Crystal & Space group & System & Theory & Result \\
\hline
FeNb$_4$Te$_4$ (iron niobium telluride) & Pbam & - & r2SCAN+rVV10 & Fe-site V$_{zz}$ 4.37 ×10²¹ V/m²; η of the EFG at Fe 0.10 \\
ScAsS$_3$ & Pnma & - & r2SCAN+rVV10 & hole mass along the b-axis 0.91 m0; hole effective mass along the a axis 1.1 m0; m$_h$* along c 1.6 m0 \\
Cs2PuB2O7 & C2/c & - & r2SCAN+U & ⟨q$_{Bader}$⟩(Cs) 0.90 e; ⟨q$_{Bader}$⟩(Pu) 2.79 e; ⟨q$_{Bader}$⟩(B) 2.41 e; ⟨q$_{Bader}$⟩(O) -1.34 e \\
ZrTiNb2I12 & C2/m & - & PBEsol+DMFT & largest screened d-shell local moment in the paramagnetic phase 1.828 μB; max. instantaneous d moment 2.311 μB \\
Tl$_2$SnCl$_6$ (thallium tin chloride) & Fm-3m & - & r2SCAN+rVV10 & bulk modulus B 23 GPa \\
Ca$_3$Mo$_2$O$_7$ (calcium molybdenum oxide) & Cc & - & r2SCAN+U & orientation-averaged linear CTE (100 K) 2.8 ppm/°C; orientation-averaged linear CTE (200 K) 6.1 ppm/°C; orientation-averaged linear CTE (300 K) 7.6 ppm/°C; orientation-averaged linear CTE (400 K) 8.3 ppm/°C; orientation-averaged linear CTE (500 K) 8.7 ppm/°C; orientation-averaged linear CTE (700 K) 9.1 ppm/°C \\
Sc$_4$Au$_5$Al intermetallic & P4/mmm & - & DFT (r2SCAN) & density 10.6 g/cm^3 \\
C$_2$H$_8$FN$_4$O$_4$P & Cc & - & r2SCAN+rVV10 & hole mass along the b-axis 8.5 m0; hole effective mass along the a axis 10 m0 \\
Ta$_2$NbB$_2$ (tantalum niobium boride) & P4/mbm & (201) surface plane & DFT (r2SCAN) & electron work function 4.3 eV \\
Ce$_3$CCl$_5$ & C2/c & - & r2SCAN+U & m$_e$* along b 27 m0 \\
ScFeRh$_{14}$ intermetallic & P4/mmm & - & DFT (r2SCAN) & nearest-neighbour Rh–Rh distance 2.66 Å; minimum Fe–Rh interatomic distance 2.69 Å; minimum Sc–Rh interatomic distance 2.69 Å \\
Pd9Cu2Au & P4/mmm & - & DFT (r2SCAN) & spin polarisation at the Fermi level -3 % \\